DFT results

tetragonal ZnGeP2 (101) deposited on tetragonal ZnSiAs2 (101), coincidence cell 2; r2SCAN+rVV10; work of separation 1.99 J/m²; shortest distance across 2.27 Å; interface dipole 0.10 eV
hexagonal HfB2 (0001)/trigonal BaMg2Bi2 (0001); r2SCAN+rVV10 with HSE06 band edges (remark: this method failed a lab check: a barrier's change between two metals on one substrate); electron barrier -0.07 eV
AlAuFe2 in I4/mmm; r2SCAN; plasma frequency 5.63 eV; rms Fermi velocity 6.73 ×10⁵ m/s; resistivity times mean free path 11.6 ×10⁻¹⁶ Ω m²; lowest plasma frequency 5.58 eV; highest plasma frequency 5.66 eV; resistivity times mean free path along best axis 11.3 ×10⁻¹⁶ Ω m²
AlNb4Ti4 in Fmmm; r2SCAN; largest spin moment within a sphere 0.91 μB
AgBi2CuSe4 in Pmn21; r2SCAN + spin-orbit coupling; r2SCAN gap with the coupling 0.44 eV
ZrAt2Br in Cmcm; r2SCAN+rVV10; energy of formation -1.1 eV per atom
B2 HoRh (111) deposited on tetragonal BaHfN2 (001); r2SCAN+rVV10; shortest distance across 2.05 Å; interface dipole 3.00 eV
YPaC3 in P4/nmm; r2SCAN; density 7.77 g/cm³; cohesive energy 7.09 eV/atom; states at Fermi level 0.38 per eV per atom